Computed values

Compound	Method	Remark	Static permittivity of the film's bulk crystal along the normal	Electronic permittivity of the film's bulk crystal along the normal
perovskite LaLuO₃(100)/1L WSe₂ interface	r²SCAN+rVV10	this method missed its lab check	25.0	4.44